Calculated properties

Calculations on the (100) surface of ScMn2Al5 [I4/mmm] (5.9 Å film) with PBEsol yield an average DOS within approximately ±0.2 eV of the Fermi level of 0.725 states/eV per atom and a maximum local spin moment of 3.053 μB. With HSE06, we obtain for a (100)-oriented surface of orthorhombic Lu2TlF7 (lutetium thallium fluoride) [Cmmm] (6.9 Å thick film) a surface ionization potential of 8.8 eV. Calculations on a N-on-In antisite in zinc-blende indium nitride with r2SCAN with HSE06 band edges yield an E(2+/+) - E_VBM of 0.45 eV, an E_CBM - E(2+/+) of 0.02 eV, an E(+/0) - E_VBM of 0.46 eV and a donor ionization energy (+/0) of 0.01 eV. With HSE06, we obtain for monoclinic Rb2Pu3IrO12 (rubidium plutonium iridium oxide) [C2] a calculated lowest direct bandgap of 0.87 eV.